Computed values

Compound & Symmetry & Theory & Result \\
\hline
orthorhombic Mn(OH)Cl & Pnma & r2SCAN+U+rVV10 & maximum spin moment within an atomic sphere 4.20 μ_B; relative energy of the lowest-lying non-altermagnetic spin structure (lowest altermagnet taken as zero) -2.2 meV per magnetic atom \\
hexagonal Y$_{2}$Sc$_{6}$Zr & P6/mmm & r²SCAN & maximum spin moment within an atomic sphere 0.16 μ_B \\
triclinic Ba$_{2}$Fe$_{7}$O$_{18}$ & P$\bar{1}$ & r2SCAN+U & maximum spin moment within an atomic sphere 3.23 μ_B \\
monoclinic La$_{3}$Co$_{2}$Ni$_{4}$ & C2/m & r²SCAN & maximum spin moment within an atomic sphere 1.63 μ_B \\
orthorhombic AgAlF$_{5}$ & Immm & r²SCAN & maximum spin moment within an atomic sphere 0.61 μ_B \\
monoclinic Ag$_{2}$AlTi$_{2}$S$_{6}$ & C2/m & r²SCAN & maximum spin moment within an atomic sphere 0.39 μ_B \\
ZnCoF4 & C2/c & r2SCAN+U & maximum spin moment within an atomic sphere 2.64 μ_B; relative energy of the lowest-lying non-altermagnetic spin structure (lowest altermagnet taken as zero) -0.2 meV per magnetic atom \\
triclinic Ag$_{2}$TaV$_{2}$S$_{6}$ & P$\bar{1}$ & r²SCAN & maximum spin moment within an atomic sphere 1.82 μ_B \\
Ti2MnPdPt2Al2 & P-4m2 & r²SCAN & maximum spin moment within an atomic sphere 3.27 μ_B \\
NaPtUSe3 & Cmcm & r²SCAN & maximum spin moment within an atomic sphere 1.87 μ_B; relative energy of the lowest-lying non-altermagnetic spin structure (lowest altermagnet taken as zero) -53 meV per magnetic atom \\
orthorhombic TlCe$_{2}$CuS$_{4}$ & Cmcm & r²SCAN & maximum spin moment within an atomic sphere 1.00 μ_B; relative energy of the lowest-lying non-altermagnetic spin structure (lowest altermagnet taken as zero) -0.5 meV per magnetic atom \\
YMn4P2 & P4_2/mnm & r²SCAN & maximum spin moment within an atomic sphere 3.00 μ_B; mean spin splitting ⟨ΔE$_{s}$⟩ of the filled bands (topmost 1 eV) 0.070 eV; average spin splitting in the lowest 1 eV of unoccupied states 0.067 eV; relative energy of the lowest-lying non-altermagnetic spin structure (lowest altermagnet taken as zero) 34 meV per magnetic atom \\
FeNi6Zn5 & Cmmm & r²SCAN & maximum spin moment within an atomic sphere 3.15 μ_B \\
rhombohedral CaBiGa$_{2}$O$_{6}$ & R3 & r²SCAN & maximum spin moment within an atomic sphere 0.19 μ_B \\